Simulation summary

Rh5Ti in Cmmm, under 10 GPa; PBEsol; lowest optical phonon at the zone centre (negative if imaginary): 155.5 cm⁻¹
AlIn3Sb3As in Pmm2; PBEsol; lowest optical phonon at the zone centre (negative if imaginary): 33.31 cm⁻¹
inverse Heusler Mn2RuSn in F-43m, on the lattice of Mn2FeSn; PBEsol (remark: doubtful); lowest optical phonon at the zone centre (negative if imaginary): 232.5 cm⁻¹
GaInN2 in R3m; r2SCAN; lowest optical phonon at the zone centre (negative if imaginary): 64.13 cm⁻¹
AlLa3O in Pm-3m, +1.12% [110]/[001] shear strain; PBEsol; lowest optical phonon at the zone centre (negative if imaginary): 88.35 cm⁻¹
Bi2BaNa4 in R-3m; SG4; lowest optical phonon at the zone centre (negative if imaginary): 43.61 cm⁻¹
CaTiF6 in Fm-3m; HSE06; lowest optical phonon at the zone centre (negative if imaginary): 26.81 cm⁻¹
CrFeCoGe in F-43m; r2SCAN (remark: doubtful: the cells may be in different spin or electronic states, so their differences needn't come from the stated change); lowest optical phonon at the zone centre (negative if imaginary): 191.3 cm⁻¹
CoMgGe in P4/nmm, +1.5% (001) biaxial strain, out-of-plane dimension fixed; PBEsol; lowest optical phonon at the zone centre (negative if imaginary): 138.6 cm⁻¹
GaSc3N4 in I4/mmm, under 2.5 GPa; r2SCAN; lowest optical phonon at the zone centre (negative if imaginary): 76.31 cm⁻¹
TiHf3O8 in C2/m, (001) in-plane biaxial strain of -1.6%; r2SCAN; lowest optical phonon at the zone centre (negative if imaginary): 75.02 cm⁻¹; mean electronic relative permittivity: 4.941; long-wavelength refractive index (mean over directions): 2.223
CrZnAl2 in I-4m2; WC; lowest optical phonon at the zone centre (negative if imaginary): 190.0 cm⁻¹
K4OBrI in I4mm; r2SCAN; lowest optical phonon at the zone centre (negative if imaginary): 47.10 cm⁻¹
ReB2 in R-3m; PET-OMAD-S (machine-learned potential); lowest optical phonon at the zone centre (negative if imaginary): 93.18 cm⁻¹
Ag3Cu in Pm-3m; EAM (force field); lowest optical phonon at the zone centre (negative if imaginary): 112.7 cm⁻¹
In2Rh4HfSi in P4/mmm; PBEsol; lowest optical phonon at the zone centre (negative if imaginary): 89.21 cm⁻¹
Pb4Mn in Im-3m; HSE06; lowest optical phonon at the zone centre (negative if imaginary): -30.03 cm⁻¹
Ag2CuSr3As3 in R32; HSE06; lowest optical phonon at the zone centre (negative if imaginary): 68.92 cm⁻¹
V2CdZnCu2O8 in C2/m, (001) in-plane biaxial strain of +4.5%; r2SCAN+D3(BJ)-ATM; lowest optical phonon at the zone centre (negative if imaginary): -42.13 cm⁻¹; mean electronic relative permittivity: 5.765; long-wavelength refractive index (mean over directions): 2.401
Zn3Rh2La in P6/mmm; PET-MAD-S 1.6 (machine-learned potential); lowest optical phonon at the zone centre (negative if imaginary): 86.58 cm⁻¹
GaInSc4N6 in C2/m; PBEsol; lowest optical phonon at the zone centre (negative if imaginary): 110.6 cm⁻¹; mean electronic relative permittivity: 9.715; long-wavelength refractive index (mean over directions): 3.117
CdS in R3m, (0001) in-plane biaxial strain of +1.5%; HSE06; lowest optical phonon at the zone centre (negative if imaginary): 32.26 cm⁻¹
Pt3S2Se4 in P3m1; rev-vdW-DF2; lowest optical phonon at the zone centre (negative if imaginary): 35.42 cm⁻¹
GaAlAu2S4 in I-4, in the unit cell of Ag2AlGaS4; r2SCAN; lowest optical phonon at the zone centre (negative if imaginary): -53.27 cm⁻¹